Crystal & Symmetry & Method & Direct absorption edge (α = 1 μm⁻¹) [eV] & Calculated energy difference ΔE (absorption onset minus band gap) [eV] & Direct absorption edge (α = 10 μm⁻¹) [eV] & Optical absorption coefficient for vertical transitions at a wavelength of 589 nm [per μm] & Theoretical maximum power conversion efficiency of a 0.5 μm thick solar cell from direct absorption [%] \\
\hline
CsPbPdF$_6$ & Imma, orthorhombic & r2SCAN shifted to the HSE06 gap & 3.16 & 0.23 & 3.19 & 0.00 & 2.9 \\
C$_5$H$_8$N$_2$ & P2$_1$/c, monoclinic & r2SCAN+rVV10 shifted to the HSE06 gap & 5.78 & 0.10 & 5.95 & 0.00 & 0.0 \\
Mg$_2$Al$_2$S$_5$ & P$\bar{3}$m1, trigonal & r2SCAN+rVV10 shifted to the HSE06 gap & 3.92 & 0.98 & 4.99 & 0.00 & 0.7 \\
C$_6$H$_4$Cl$_2$CuN$_2$ & P2$_1$/c, monoclinic & r2SCAN+rVV10 shifted to the HSE06 gap & 3.25 & 0.15 & 3.95 & 0.00 & 2.2 \\
Sr-åkermanite (Sr$_2$MgSi$_2$O$_7$) & P$\bar{4}$2$_1$m, tetragonal & r2SCAN shifted to the HSE06 gap & 6.90 & 0.58 & 7.57 & 0.00 & 0.0 \\
CmH$_2$Br & R$\bar{3}$m, rhombohedral & r2SCAN+rVV10 shifted to the HSE06 gap & 3.11 & 0.46 & 3.85 & 0.00 & 2.9 \\
KTaBr3Cl3 & R3m & r2SCAN+rVV10 shifted to the HSE06 gap & 2.95 & 0.04 & 3.23 & 0.00 & 5.2 \\
C$_3$H$_5$ClN$_2$O & P2$_1$/c, monoclinic & r2SCAN+rVV10 shifted to the HSE06 gap & 5.89 & 0.22 & 5.98 & 0.00 & 0.0 \\
FrTaCl$_6$ & C2/c, monoclinic & r2SCAN+rVV10 shifted to the HSE06 gap & 4.16 & 0.12 & 4.25 & 0.00 & 0.0 \\
CaFe$_2$O$_4$ & Pnma, orthorhombic & r2SCAN+U shifted to the HSE06 gap & 3.10 & 0.32 & 3.48 & 0.00 & 3.9 \\
TlFeScCl6 & C2 & r2SCAN+U+rVV10 shifted to the HSE06 gap & 3.89 & 0.19 & 4.46 & 0.00 & 0.2 \\
RaAc$_2$PtO$_5$ & P4/mbm, tetragonal & r2SCAN shifted to the HSE06 gap & 4.05 & 0.37 & 4.16 & 0.00 & 0.0 \\
Cs$_6$Bi$_4$O$_9$ & P$\bar{1}$, triclinic & r2SCAN shifted to the HSE06 gap & 3.60 & 0.11 & 4.24 & 0.00 & 1.0 \\
Ca2ZnSnO5 & Cmc21 & r2SCAN shifted to the HSE06 gap & 3.86 & 0.14 & 5.28 & 0.00 & 0.3 \\
NaBa$_3$RuO$_6$ & R$\bar{3}$c, rhombohedral & r2SCAN shifted to the HSE06 gap & 2.95 & 0.02 & 3.00 & 0.00 & 3.8 \\
CsKLiH$_3$ & P2$_1$/m, monoclinic & r2SCAN shifted to the HSE06 gap & 4.03 & 0.13 & 4.40 & 0.00 & 0.0 \\